Simulation summary

crystal, symmetry, system, method, remark, result
ScAu8Al2, C2/m, -, r2SCAN meta-GGA, -, plasma energy 4.39 eV; Fermi-surface rms average of v_F 7.07 ×10⁵ m/s; interconnect figure of merit ρλ 19.7 ×10⁻¹⁶ Ω m²; minimum plasma energy ħω_p 3.76 eV; maximum plasma frequency 4.90 eV; resistivity × MFP along the best axis 16.4 ×10⁻¹⁶ Ω m²
La2NiTcO6, P2_1/c, "double counting: following, bands: r2scan, kelvin: 600", r2SCAN+DMFT at 600 K, -, "magnetic-ion character at the poorer band edge in DMFT, set to 0 if gapless or if a wide band determines the gap 61 %"
K2AgSb3O9, Pn-3, "N_O defect, Wyckoff position 24h (0.04, 0.09, 0.75)", r2SCAN with HSE06 band edges, -, charge-state transition level (+/0) referenced to the VBM 0.69 eV; donor ionization energy (+/0) 2.23 eV; acceptor ionization energy (0/-) 1.95 eV; charge-state transition level (0/-) under the CBM 0.97 eV
vanadium(III) bromide, C2/m, in the unit cell of VCl3, DFT-LDA, -, average DOS within approximately ±0.2 eV of the Fermi level 0.702 states/eV per atom; spin polarization near the Fermi level 99.03 %; maximum local spin moment 2.057 μ_B
LiZn2GaO4, I-42m, -, DFT (PBEsol), -, bulk modulus K 117 GPa
Sr3Al2As4, C2/c, "Sr migration by the vacancy mechanism, charge: 2, path: the easiest", HSE06 on a learned potential's paths, -, E_m 0.90 eV
vertical SbI3/In2Se3-oct heterostructure of monolayers, -, -, r2SCAN+rVV10 with HSE06 band edges, -, conduction band offset ΔE_c (positive if lower in the bottom layer) 1.30 eV
MoTe2, P-6m2, -, HSE06 with spin–orbit coupling, -, ratio of electrical conductivity to relaxation time at 600 K without doping 5.9e-05 ×10¹⁸ per Ω m s; ratio of electrical conductivity to relaxation time at 900 K without doping 0.0060 ×10¹⁸ per Ω m s
Ca3GaN3, P6_3/m, at T = 600 K, r2SCAN meta-GGA, -, frequency below which phonons contribute 50% of κ_L 66 cm⁻¹; frequency below which phonons contribute 90% of κ_L 188 cm⁻¹
MgSiAsP, P1, ordered P1 structure with 58% unlike-atom pairs, GW (G0W0 from r2SCAN), -, calculated band-gap energy 2.0 eV
CaMg14Hf, P-6m2, -, r2SCAN meta-GGA, -, absorptive part of the interband relative permittivity at 0.5 eV 176; absorptive part of the interband relative permittivity at 0.75 eV 76; absorptive part of the interband relative permittivity at 1 eV 52; absorptive part of the interband relative permittivity at 1.25 eV 41; absorptive part of the interband relative permittivity at 1.5 eV 30; absorptive part of the interband relative permittivity at 2 eV 16
urea phase IV (CH4N2O), -, pressurized to 1 GPa, vdW-DF3-opt2, -, calculated E_g (direct) 5.409 eV
Y2Al2Sn, Cmmm, -, r2SCAN meta-GGA, "metallic, and in good metals electrons carry most of the heat", bulk/shear modulus ratio 1.48; compressional wave velocity 5.04 km s⁻¹; transverse elastic wave velocity v_t 3.01 km s⁻¹; average speed of sound 3.33 km s⁻¹; Θ_D 348 K; minimum phonon thermal conductivity 0.76 W m-1 K-1
FeSbO4, Cmmm, -, HSE06 hybrid DFT, -, maximum absolute local magnetic moment on Fe (atomic-sphere integration) 4.08 μ_B
Ra3GaN3, P6_3/m, -, r2SCAN+rVV10, -, volume-normalized absorption cross section of a small nanosphere in water (400–700 nm) 9.5 μm²/μm³; volume-normalized absorption cross section of a small nanosphere in water (700–1350 nm) 3.1 μm²/μm³
MnC10O2N8H8, P-1, -, r2SCAN with spin–orbit coupling, -, magnetic anisotropy constant K 0.016 MJ/m³; MCA energy 0.030 meV per magnetic atom
Y2ScRu2, Immm, -, r2SCAN meta-GGA, -, average volume per atom 21 A^3/atom
BaWC2, Pnma, -, r2SCAN+rVV10, -, ΔE_f 0.1 eV atom⁻¹
YB2C, Pbam, "V_B[0] defect, Wyck. 4h, x/a = 0.15, y/b = 0.47, z/c = 0.5, B-rich chemical potentials", r2SCAN meta-GGA, -, formation energy without structural relaxation 3.10 eV
thortveitite (scandium disilicate), -, Pr_Sc defect, r2SCAN with HSE06 band edges, -, zero-phonon transition energy for electron capture by the q = +1 defect 5.32 eV; E_rel (e⁻ capture at q = +1) 1.46 eV; mean energy of the phonons coupled to electron capture by a center of charge +1 70 meV; lower bound to the Huang-Rhys S factor for electron capture at a centre in charge state +1 20.9; classical barrier for nonradiative electron capture in the +1 charge state 2.55 eV; photoluminescence peak energy for radiative recombination of a conduction-band electron with the defect in charge state +1 3.86 eV
Sc6Pt5Ag, Immm, -, r2SCAN meta-GGA, -, width of the hyperbolic frequency range 0.00 eV; average interband dielectric loss factor ε″ over the 800–2500 nm band 21
Al0.125Ga0.875As0.125Sb0.875/InAs0.9375Sb0.0625 heterostructure grown on AlSb(001), -, -, HSE06 with spin–orbit coupling, -, conduction band offset ΔE_c (positive if lower in the first layer) -0.766 eV; valence band offset ΔE_v (positive if lower in the second layer) 0.429 eV; calculated band gap E_g of the first layer 0.474 eV; calculated band gap E_g of the second layer 0.137 eV
FeGaF6, R-3, at T = 600 K, r2SCAN+U, -, median MFP of heat-carrying phonons 7.7 nm; median phonon group velocity (heat-carrying modes) 3.2 km s⁻¹; median lifetime of heat-carrying phonons 2.3 ps
FeIr4, C2/m, "Zn_Fe defect, 1 in every 6 substituted", MACE-MPA-0 (machine-learned potential), -, energy of substitution 0.2 eV
SrRu4Sb12, Im-3, "Ge substituting for Sb, 1 in 24", r2SCAN+D3(BJ)-ATM, -, energy of substitution 0.8 eV
V2Ru, P4/mmm, -, DFT (PBEsol), -, bulk modulus K 254 GPa
Ca2MnO3(PO4), Cm, -, r2SCAN+U, -, ΔE_f -2.6 eV atom⁻¹
6H-Ba4Ta2O9, P6_3/m, "V_O defect, Wyckoff site 6h, x = 0.47, y = 0.05, z = 0.25, growth conditions giving the lowest defect formation energy", r2SCAN with HSE06 band edges, "From another starting structure this defect rearranged the whole cell, so a lower form exists, its energies are upper limits, and its levels may be wrong", charge-state +2 formation energy (E_F at the VB maximum) -6.17 eV; charge-state +1 formation energy (E_F at the VB maximum) -2.99 eV; charge-state 0 formation energy (E_F at the VB maximum) 0.79 eV; charge-state -1 formation energy (E_F at the VB maximum) 5.97 eV; charge-state -2 formation energy (E_F at the VB maximum) 11.90 eV
Pr5Ni19, R-3m, -, r2SCAN meta-GGA, -, Pr 5d partial density of states at the Fermi level per eV per Pr atom 0.37; Ni 3d partial density of states at the Fermi level per eV per Ni atom 0.65
Nb2AuC, R-3m, -, SevenNet-0 (machine-learned potential), without LO-TO splitting, maximum zone-center phonon frequency (no LO-TO splitting) 515 cm⁻¹
beta-Ca3Al2N4, -, p-type carriers, r2SCAN with spin–orbit coupling, -, thermopower S with 1e+18 carriers/cm³ at 900 K 745 μV K⁻¹; thermopower S with 1e+19 carriers/cm³ at 900 K 547 μV K⁻¹; thermopower S with 1e+20 carriers/cm³ at 900 K 351 μV K⁻¹; thermopower S with 1e+21 carriers/cm³ at 900 K 173 μV K⁻¹
BN(0001) (layered boron nitride type)/Ag(001) interface, -, -, r2SCAN+rVV10 with HSE06 band edges, -, barrier height Φ_Bn 2.81 eV